Simulation summary

## orthorhombic Ge3SiO8 (Cmmm)
CHGNet 0.3.0 (machine-learned potential) results
volume of the unit cell: 222.9 Å³
number of formula units Z: 2
volume per atom: 9.289 Å³

## hexagonal antimony mononitride (SbN) (P63mc)
r²SCAN results
volume of the unit cell (4 atoms): 87.16 Å³